Calculated properties

PBE0 gives triclinic HfMnO24Sc14 (No. 2) (remark: the magnetic order is undecided) a total spin moment per formula unit of 5.00 μB.
r²SCAN predicts that tetragonal Al5Fe4 (No. 83) has a total spin moment per formula unit of 0.00 μB.
r²SCAN+rVV10 predicts that AlSi2O5(OH) (P-1) has a total spin moment per formula unit of 0.00 μB.
GGA-PBEsol predicts that half-Heusler MgCuSb (F-43m) has a total spin moment per formula unit of 0.00 μB.
GGA-PBEsol predicts that La2RuMnSi2 (P-4m2) (remark: another spin order may be lower) has a total spin moment per formula unit of 2.24 μB.
r²SCAN+rVV10 gives CrTe2 (P-3m1) (remark: the magnetic order is undecided) a total spin moment per formula unit of 0.00 μB.
r²SCAN gives orthorhombic Ho2O7ScTa (No. 74) (remark: 4f moments left out) a total spin moment per formula unit of 0.00 μB.
r²SCAN+U predicts that rhombohedral Cs2F12NaV3 (No. 148) has a total spin moment per formula unit of 6.00 μB.
r²SCAN gives monoclinic Cs2HgO6Te2 (No. 12) a total spin moment per formula unit of 0.00 μB.
vdW-DF-cx gives trigonal Bi3Cl7Se (No. 156) a total spin moment per formula unit of 0.00 μB.
GGA-PBEsol predicts that orthorhombic Au5Fe2Si (No. 55) (remark: not the ground state) has a total spin moment per formula unit of 5.75 μB.
r²SCAN+rVV10 predicts that orthorhombic S3Sc4 (No. 65) has a total spin moment per formula unit of 0.00 μB.
r²SCAN gives trigonal BiCaMg4Sb3Sr (No. 156) a total spin moment per formula unit of 0.00 μB.
HSEsol predicts that alpha-manganese sulphate (remark: in its own antiferromagnetic order) has a total spin moment per formula unit of 0.00 μB.
optB88-vdW predicts that triclinic V2Zn3 (No. 2) (remark: another spin order may be lower) has a total spin moment per formula unit of 0.51 μB.
revPBE gives wolframite-type nickel(II) tungstate (remark: other calculations of this phase find no net moment) a total spin moment per formula unit of 2.00 μB.